Simulation summary

NaAc3CdO6 [R-3c] / DFT (r2SCAN) / magnetic moment per formula unit: 0.00 μB